DFT results

When Sc2TlBi3 (P-6m2, no. 187) is calculated with DFT-PBE, the cell volume (Z = 1) is 186.9 Å³ and the volume per atom is 31.15 Å³.
We ran DFT-PBEsol on HfZrNb4C2N4 (C2/m, no. 12) and found that its unit cell volume is 265.7 Å³ and its number of formula units Z is 2.
When SrRuRhP2 (I-4m2, no. 119) is calculated with DFT-r2SCAN, the cell volume (Z = 2) is 185.7 Å³ and the volume per atom is 18.57 Å³.
When ScHfRh2 (P4/mmm, no. 123) is calculated with DFT-r2SCAN, the unit cell volume is 68.00 Å³ and the number of formula units Z is 1.
We ran DFT-PBE on Ga3Sb2As (P3m1, no. 156) and found that its conventional cell volume (Z = 1) is 168.0 Å³.
We ran HSE06+D3(BJ) on C9H3Br2NO2S (C2/c, no. 15) and found that its unit cell volume is 1964 Å³, its number of atoms in the cell is 144 and its volume per atom is 13.64 Å³.
We ran DFT-HSE06 on ZnHg5Se4Te2 (P3m1, no. 156) and found that its unit cell volume (12 atoms) is 365.5 Å³.
When SrAgZn (P4/nmm, no. 129) is calculated with r2SCAN+rVV10, the unit cell volume is 151.8 Å³ and the number of formula units Z is 2.
We ran DFT-r2SCAN on MgCdZn2S4 (I-42m, no. 121) and found that its cell volume (16 atoms) is 346.9 Å³.
We ran DFT-r2SCAN on Ca3ZnIn3Ge2 (P-62m, no. 189) and found that its conventional cell volume is 212.3 Å³ and its number of atoms in the cell is 9.
We ran DFT-PBE on Cs3PdF5 (P4/mbm, no. 127) and found that its volume of the unit cell (18 atoms) is 438.6 Å³.
When Zr2IrPtGaAl (Amm2, no. 38) is calculated with PET-OMAD-S (machine-learned potential), the conventional cell volume (12 atoms) is 200.4 Å³.
We ran DFT-r2SCAN on Rb2ThIrO6 (P6_3mc, no. 186) and found that its cell volume (Z = 2) is 347.4 Å³.
We ran DFT-PBEsol on Li2Nb2O3S3 (R3, no. 146) and found that its unit cell volume (hexagonal axes, Z = 3) is 438.4 Å³.
When Ta4NbN5 (P-6m2, no. 187) is calculated with DFT-HSE06, the unit-cell volume is 106.7 Å³ and the number of formula units Z is 1.
We ran DFT-PBEsol on Sn3Si4C3 (Cm, no. 8) and found that its unit-cell volume (20 atoms) is 325.5 Å³ and its volume per atom is 16.27 Å³.
When Ti6Ni7Ga16 (Fm-3m, no. 225) is calculated with PET-OMat-S (machine-learned potential), the conventional cell volume (Z = 4) is 1671 Å³ and the volume per atom is 14.41 Å³.
We ran DFT-r2SCAN on RhPt2Cd (C2/m, no. 12) and found that its volume of the unit cell (Z = 2) is 124.8 Å³ and its volume per atom is 15.60 Å³.
We ran DFT-PBE on wurtzite AlP and found that its volume of the conventional unit cell is 83.44 Å³ and its number of atoms in the cell is 4.
When La3BeVS7 (P63) is calculated with DFT-r2SCAN, the unit cell volume (24 atoms) is 537.6 Å³.
When La4CuGaAs2F2 (P6_3/mmc, no. 194) is calculated with DFT-r2SCAN, the unit cell volume (20 atoms) is 474.8 Å³.
We ran DFT-r2SCAN on InPb3 (R-3m, no. 166) and found that its cell volume (hexagonal axes) is 360.7 Å³, its number of formula units Z is 3 and its volume per atom is 30.06 Å³.
We ran DFT-r2SCAN on SnTa2O6 (C2, no. 5) and found that its unit cell volume is 255.2 Å³ and its number of atoms in the cell is 18.
We ran r2SCAN+rVV10 on C14H24Br3CoN4 (P-1) and found that its volume of the conventional unit cell (Z = 1) is 430.6 Å³ and its volume per atom is 9.360 Å³.